{"formula": "Cu2SnO4", "sg": "I-42m, tetragonal", "xc": "PBEsol+U", "conventional cell volume [Å³]": 168.7, "number of formula units Z": 2}
{"formula": "IrSbS", "sg": "P21/c, monoclinic", "xc": "DFT-PBEsol", "volume of the unit cell (12 atoms) [Å³]": 226.9}
{"formula": "NbMo3C2N2", "sg": "P-3m1, trigonal", "xc": "MACE-MPA-0 (machine-learned potential)", "conventional cell volume [Å³]": 84.37, "number of atoms in the cell": 8}
{"formula": "CaCo2SiP", "sg": "I4mm, tetragonal", "xc": "DFT-PBEsol", "volume of the conventional unit cell [Å³]": 139.0, "number of atoms in the cell": 10}
{"formula": "Sr4SiSe2", "sg": "C2/m, monoclinic", "xc": "DFT-r2SCAN", "cell volume [Å³]": 4571, "number of formula units Z": 20}
{"formula": "ZrGeO4", "sg": "P-4m2, tetragonal", "xc": "WC", "volume of the conventional unit cell [Å³]": 63.92, "number of formula units Z": 1}
{"formula": "Sc2CoPd", "sg": "P4/mmm, tetragonal", "xc": "MACE-MPA-0 (machine-learned potential)", "unit cell volume [Å³]": 66.19, "number of formula units Z": 1, "volume per atom [Å³]": 16.55}
{"formula": "HgGaTeSeI", "sg": "Cm", "xc": "r²SCAN+rVV10", "conventional cell volume (10 atoms) [Å³]": 318.9}
{"formula": "In7As2Sb5", "sg": "R3m, rhombohedral", "xc": "PET-MAD-S 1.6 (machine-learned potential)", "volume of the conventional unit cell (hexagonal axes) [Å³]": 1387, "number of atoms in the cell": 42}
{"formula": "orthorhombic PdGe", "xc": "DFT-PBE", "unit-cell volume (8 atoms) [Å³]": 132.7, "volume per atom [Å³]": 16.59}
{"formula": "PdTiF8", "sg": "C2, monoclinic", "xc": "r²SCAN+rVV10", "conventional cell volume [Å³]": 241.4, "number of atoms in the cell": 20}
{"formula": "Au6InSn", "sg": "P4/mmm, tetragonal", "xc": "DFT-PBE", "remark": "doubtful", "unit cell volume (Z = 1) [Å³]": 155.3}